Computed values

| compound | space group | system | theory | vibrational free energy at 600 K by SCPH in a learned potential [meV per atom] | vibrational entropy at 600 K by SCPH in a learned potential [J/(mol K)] | temperature from which it is stable by SCPH in a learned potential [K] | anharmonicity σ, without zero-point motion, at 600 K by SCPH in a learned potential |
|---|---|---|---|---|---|---|---|
| tetragonal KHgSb | P4/nmm | temperature: 600 | PET-MAD, anharmonic (SCPH), on a structure that the potential relaxed and DFT didn't | -278.5 | 208.8 | 0.0 | 0.59 |